First-principles data

BaZrF6 (Cmme)
functional: r2SCAN+rVV10
cell volume V (32 atoms): 468.2 Å³
volume per atom: 14.63 Å³